Computed values

formula	symmetry	method	mean distance from Ti to its 8 nearest neighbours [Å]	mean distance from Zr to its 8 nearest neighbours [Å]
ZrTiV4Mo6	#12	r²SCAN	2.742	2.753